We ran r2SCAN+rVV10 on Zn2GeSiP4 (I-4) and found that its ΔE for loss of Zn as a solid is 1.06 eV per Zn atom.